optB88-vdW run on hexagonal SnNb4C2S in No. 187 finished: density of states N(E) averaged over approximately EF ± 0.4 eV = 0.464 states/eV per atom
DFT (r2SCAN) run on tetragonal Al4CuPd3 in No. 123 finished: ρλ along the worst axis = 11.8 ×10⁻¹⁶ Ω m²
r2SCAN and r2SCAN+rVV10 run on Ba2CdAs2 in Cmc21 (remark: signs depend on the cell's orientation) finished: linear electrooptic coefficient r13 (electronic only) = 0.47 pm/V, linear electrooptic coefficient r33 (electronic only) = 0.83 pm/V, linear electrooptic coefficient r51 (electronic only) = 0.48 pm/V, linear electrooptic coefficient r23 (electronic only) = -0.21 pm/V, linear electrooptic coefficient r42 (electronic only) = -0.20 pm/V
r2SCAN + spin-orbit coupling run on monoclinic C6H2KN3O7 in No. 11, holes finished: Seebeck coefficient S at T = 900 K and doping concentration 1e+18 cm⁻³ = 760 μV K⁻¹, Seebeck coefficient S at T = 900 K and doping concentration 1e+19 cm⁻³ = 562 μV K⁻¹, Seebeck coefficient S at T = 900 K and doping concentration 1e+20 cm⁻³ = 363 μV K⁻¹, Seebeck coefficient S at T = 900 K and doping concentration 1e+21 cm⁻³ = 166 μV K⁻¹
r2SCAN + spin-orbit coupling run on CaPbO3 in Pnma (remark: The undoped crystal's own electrons and holes change the coefficient by 10 μV/K or more up to 10¹⁸ per cm³ at 900 K, and the second set's often at heavier doping and lower temperature too. Those values hang on the gap, and on giving electrons and holes the same relaxation time. r2SCAN usually makes a gap too narrow. HSE06 gives these bands a gap of 1.70 eV) finished: intrinsic Seebeck coefficient at 900 K with DOS scattering = -677 μV K⁻¹
r2SCAN+rVV10 run on triclinic C12H6N2O9Re2 in No. 2 finished: average Bader charge of Re = 1.21 e, average Bader charge of C = 0.81 e, average Bader charge of O = -1.19 e, average Bader charge of N = -1.28 e, average Bader charge of H = 0.19 e
DFT (r2SCAN) run on tetragonal Ag2Y in No. 139 finished: elastic constant C11 = 103 GPa, elastic constant C12 = 71.5 GPa, elastic constant C13 = 64.9 GPa, elastic constant C33 = 139 GPa, elastic constant C44 = 31.9 GPa, elastic constant C66 = 64.3 GPa
DFT-PBEsol run on CdSn2As2 in R-3m finished: lowest q = 0 optical phonon frequency ν_opt (minus sign if imaginary) = 64.24 1/cm
DFT (r2SCAN) run on kotulskite (PdTe) in P63/mmc finished: Pd c-axis RMS displacement at 298 K = 0.093 Å, rms thermal displacement of Pd atoms normal to the c axis at 298 K = 0.115 Å, Te c-axis RMS displacement at 298 K = 0.111 Å, rms thermal displacement of Te atoms normal to the c axis at 298 K = 0.093 Å
r2SCAN+rVV10 run on orthorhombic CuSbTe2 (copper antimony ditelluride) in No. 33, Sb-121 Moessbauer spectrometry finished: chemical isomer shift of antimony with respect to InSb = -5.08 mm/s, e²qQ for Sb = -4.87 mm/s, EFG Vzz (Sb) = 11.1 ×10²¹ V/m², EFG asymmetry parameter η at the Sb site = 0.75
DFT (r2SCAN) run on tetragonal CaSrSi2P4 in No. 82 finished: hole Fröhlich coupling constant = 0.926, polaron binding energy Ep (holes) = 25 meV, effective mass of the hole polaron = 0.54 mₑ, mean LO phonon frequency ωLO = 26 meV
HSE06 + spin-orbit coupling run on orthorhombic CaBa3Ge2 in No. 72, conduction-band electrons finished: Seebeck coefficient S at T = 600 K and doping concentration 1e+18 cm⁻³ = -259 μV K⁻¹, Seebeck coefficient S at T = 600 K and doping concentration 1e+19 cm⁻³ = -241 μV K⁻¹, Seebeck coefficient S at T = 600 K and doping concentration 1e+20 cm⁻³ = -98 μV K⁻¹, Seebeck coefficient S at T = 600 K and doping concentration 1e+21 cm⁻³ = -73 μV K⁻¹